Computed values

With r²SCAN, we obtain for WV2C2 (R-3m) a conventional cell volume (hexagonal axes) of 160.9 Å³ and a number of formula units Z of 3.